Simulation summary

CaFeLaMoO₆ (Pc, No. 7); r²SCAN+U; fully spin-polarised energy range at the top of the valence band 1.22 eV; opposite-spin conduction band edge above the CBM 1.27 eV
Br₆Cs₂NaU (Fm3̄m, No. 225); r²SCAN+U; fully spin-polarised energy range at the top of the valence band 2.49 eV; opposite-spin conduction band edge above the CBM 0.13 eV